DFT results

When tetragonal TaNi<sub>2</sub>(110) surface in I4/mmm is calculated with RPBE, the DFT (RPBE) adsorption energy for O* is -0.796 eV, the RPBE adsorption energy of OOH is 2.36 eV and the RPBE-calculated ΔE<sub>ads</sub>(O) − ΔE<sub>ads</sub>(OOH) is -3.15 eV.